Computed values

- L11 CuNi [R3̄m, #166]: LAK (remark: other calculations of this phase find no net moment) total spin moment per formula unit 0.60 μB
- MoVFeO₇ [P1̄, #2]: r2SCAN+U magnetic moment 0.00 μB/formula unit
- W₄LaNa₅O₁₆ [I4₁/a, #88]: r²SCAN magnetic moment 0.00 μB per formula unit
- InBiO₄ [P2/c, #13]: r2SCANh magnetic moment per formula unit 0.00 μB
- IrRbCsCl₄Br₂ [I4̄m2, #119]: AM05 (remark: another spin order may be lower) magnetic moment per formula unit 0.98 μB
- Zr₃Al₆Y₂₅N₂₄ [P3̄m1, #164]: r²SCAN magnetic moment 0.00 μB per formula unit
- Nb₂AgSe₄ [P3m1, #156]: r²SCAN total magnetic moment 0.00 μB/formula unit
- VScLa₂S₆ [P2₁/c, #14]: r²SCAN magnetic moment per formula unit 2.0 μB
- TeSeO₄ [Ima2, #46]: r²SCAN total magnetic moment 0.00 μB per formula unit
- Li7AgGa8Te16 [P-4]: r²SCAN net moment per formula unit 0.00 μB
- Pd₆LaSb₄ [P6̄m2, #187]: r²SCAN total spin moment per formula unit 0.00 μB
- NiCs₄O₂Br₃ [P1̄, #2]: r²SCAN net magnetic moment 1.0 μB/formula unit
- La₃SbO₃ [C2/m, #12]: r2SCANh net moment 0.00 μB per formula unit
- VTiB [P6̄2m, #189]: r²SCAN total magnetic moment 0.00 μB/formula unit
- Hf₂FeAgO₆ [R3, #146]: r2SCAN+rVV10 (remark: another spin order may be lower) magnetic moment per formula unit 5.0 μB
- SnLa₄Te₃ [P2/c, #13]: r²SCAN net magnetic moment 0.00 μB per formula unit
- CrRbP₂Se₄S₃ [C2, #5]: r2SCAN+rVV10 total magnetic moment 0.00 μB per formula unit
- Bi₁₁Sr₈SbO₃₈ [P2, #3]: r2SCANh net magnetic moment 0.00 μB per formula unit
- AlMn₂B₂ MAB phase: r2SCAN+rVV10 (remark: other calculations of this phase find no net moment) net moment per formula unit 0.94 μB
- Ni₂PtRuGe₂ [P4mm, #99]: PBEsol net moment 0.16 μB per formula unit
- LiCrS2 [P-3m1]: r2SCAN+rVV10 net moment 0.00 μB per formula unit
- cubic SrF₂: r²SCAN magnetic moment 0.00 μB/formula unit
- Sr2NiRhO6 [R-3]: r2SCAN+U total spin moment 0.00 μB per formula unit
- MnCo₂ZnO₄ [Pmc2₁, #26]: r2SCAN+U magnetic moment per formula unit 1.00 μB
- Mg2NbN3 [Cc]: r2SCAN+rVV10 magnetic moment per formula unit 0.00 μB
- IrRhCo₂ [Pmm2, #25]: r²SCAN (remark: another spin order may be lower) magnetic moment 5.83 μB/formula unit
- VMgO₂ [C2/m, #12]: PBEsol+U total spin moment per formula unit 0.00 μB
- Hg₄Ni [Im3̄m, #229]: r2SCAN+rVV10 total magnetic moment per formula unit 0.00 μB
- In₂₄AuAs₇Se₂₄ [P1, #1]: r2SCAN+rVV10 total magnetic moment 0.00 μB per formula unit
- BaSrCrF6 [Pmmm]: r2SCAN+U total spin moment 0.00 μB/formula unit
- Cd₂Pd₅Ni [I4/mmm, #139]: WC (remark: another spin order may be lower) total spin moment 1.12 μB/formula unit
- Pt₃Ni₁₃ [Amm2, #38]: r²SCAN net magnetic moment 10.97 μB/formula unit